Within r2SCAN+D3(BJ), Al1 Bi1 Ga1 P1 (space group Cc) is found to have a conventional cell volume (16 atoms) of 401.4 Å³.